crystal & space group & theory & net moment m per formula unit [μ_B] \\
\hline
Rh2VSn & Fm-3m & DFT-PBEsol & 2.49 \\